{"compound": "HfNbSi", "space_group": "Ima2, #46", "method": "DFT (PBEsol)", "unit cell volume [Å³]": 203.7, "number of atoms in the cell": 12, "volume per atom [Å³]": 16.98}
{"compound": "Al₄Cu", "space_group": "I4/mmm, #139", "method": "PET-OMAD-S (machine-learned potential)", "unit cell volume [Å³]": 149.0, "number of atoms in the cell": 10, "volume per atom [Å³]": 14.90}
{"compound": "OSSn", "space_group": "P2₁3, #198", "method": "DFT (r2SCAN)", "unit cell volume (12 atoms) [Å³]": 188.5}
{"compound": "Mg5PtIn", "space_group": "P4/mmm", "method": "DFT (r2SCAN)", "unit cell volume (7 atoms) [Å³]": 146.7}
{"compound": "BaHfO₆SnSr", "space_group": "F4̄3m, #216", "method": "DFT (LDA)", "unit cell volume [Å³]": 543.2, "number of atoms in the cell": 40}
{"compound": "As₂HgMg₂", "space_group": "P3m1, #156", "method": "DFT (PBEsol)", "unit cell volume [Å³]": 107.4, "number of atoms in the cell": 5}
{"compound": "ordered Ga₀.₅Al₀.₅As₀.₇₅Sb₀.₂₅", "space_group": "Amm2, #38", "method": "DFT (PBEsol)", "unit cell volume (16 atoms) [Å³]": 387.9, "volume per atom [Å³]": 24.25}
{"compound": "BaFeP₂Rh", "space_group": "I4̄m2, #119", "method": "r2SCAN+rVV10", "unit cell volume (10 atoms) [Å³]": 186.6}
{"compound": "Ag₂I₂TeZn", "space_group": "P3m1, #156", "method": "DFT (r2SCAN)", "unit cell volume [Å³]": 196.4, "number of formula units Z": 1}
{"compound": "Au₃RbSr", "space_group": "Cmcm, #63", "method": "DFT (r2SCAN)", "unit cell volume [Å³]": 583.4, "number of atoms in the cell": 20}
{"compound": "Nb₂Tl", "space_group": "I4/mmm, #139", "method": "MACE-MPA-0 (machine-learned potential)", "unit cell volume [Å³]": 116.6, "number of formula units Z": 2}
{"compound": "Co₇Ir", "space_group": "R3̄m, #166", "method": "SevenNet-0 (machine-learned potential)", "unit cell volume (hexagonal axes) [Å³]": 278.4, "number of atoms in the cell": 24}
{"compound": "GdScAu2", "space_group": "Fm-3m", "method": "DFT (r2SCAN)", "unit cell volume (16 atoms) [Å³]": 346.4}
{"compound": "Bi₅F₂InN₄O₁₈", "space_group": "P2, #3", "method": "optB86b-vdW", "unit cell volume (Z = 1) [Å³]": 388.8}
{"compound": "Bi2ScAlO6", "space_group": "P4/mmm", "method": "DFT (PBEsol)", "unit cell volume [Å³]": 118.4, "number of formula units Z": 1}
{"compound": "Ba4Sr2Ta2O11", "space_group": "I4/m", "method": "hybrid DFT (HSE06)", "unit cell volume (38 atoms) [Å³]": 632.7}
{"compound": "LiRb₂Sb₂Y", "space_group": "P4̄m2, #115", "method": "DFT (r2SCAN)", "unit cell volume [Å³]": 218.8, "number of atoms in the cell": 6}
{"compound": "KLiTe₂Zn", "space_group": "P3m1, #156", "method": "SCAN0", "unit cell volume [Å³]": 144.9, "number of atoms in the cell": 5}
{"compound": "CLa₃Sb", "space_group": "P6₃/mmc, #194", "method": "PET-MAD-S 1.6 (machine-learned potential)", "unit cell volume (10 atoms) [Å³]": 276.6, "volume per atom [Å³]": 27.66}
{"compound": "NaNbN2", "space_group": "P63/mmc", "method": "DFT (r2SCAN)", "unit cell volume (8 atoms) [Å³]": 95.68}
{"compound": "Rh₅Ta₃", "space_group": "Cmmm, #65", "method": "TM", "unit cell volume (16 atoms) [Å³]": 242.2}
{"compound": "ordered Ge₀.₅Sn₀.₅C", "space_group": "R3m, #160", "method": "PET-OMat-S (machine-learned potential)", "unit cell volume (hexagonal axes) [Å³]": 177.1, "number of atoms in the cell": 12, "volume per atom [Å³]": 14.75}
{"compound": "Cu2CdSiS4", "space_group": "Pmn21", "method": "DFT (r2SCAN)", "unit cell volume [Å³]": 305.9, "number of atoms in the cell": 16, "volume per atom [Å³]": 19.12}
{"compound": "PtSnZr", "space_group": "F4̄3m, #216", "method": "MS2", "unit cell volume [Å³]": 254.5, "number of atoms in the cell": 12, "volume per atom [Å³]": 21.21}
{"compound": "wurtzite GaP", "space_group": "P63mc", "method": "DFT (PBEsol)", "unit cell volume (4 atoms) [Å³]": 80.26}
{"compound": "MgSc6Cu5", "space_group": "Cmmm", "method": "DFT (r2SCAN)", "unit cell volume [Å³]": 427.6, "number of formula units Z": 2}
{"compound": "HfGa2Al3", "space_group": "P-4m2", "method": "DFT (PBEsol)", "unit cell volume [Å³]": 105.3, "number of atoms in the cell": 6, "volume per atom [Å³]": 17.55}
{"compound": "Ga₃Mg", "space_group": "P4/mmm, #123", "method": "DFT (LDA)", "unit cell volume [Å³]": 68.97, "number of formula units Z": 1, "volume per atom [Å³]": 17.24}
{"compound": "β-O₂Sb", "space_group": "C2/c, #15", "method": "DFT (PBEsol)", "unit cell volume [Å³]": 306.3, "number of atoms in the cell": 24, "volume per atom [Å³]": 12.76}
{"compound": "I₂O₅Pb₃W", "space_group": "Cmcm, #63", "method": "DFT (r2SCAN)", "unit cell volume (Z = 4) [Å³]": 939.0}
{"compound": "Cu₂Mg Laves phase", "method": "EAM (force field)", "unit cell volume (Z = 8) [Å³]": 365.0, "volume per atom [Å³]": 15.21}
{"compound": "SrMg3O4", "space_group": "Pm-3m", "method": "SevenNet-l3i5+D3(BJ) (machine-learned potential)", "unit cell volume (Z = 1) [Å³]": 95.13, "volume per atom [Å³]": 11.89}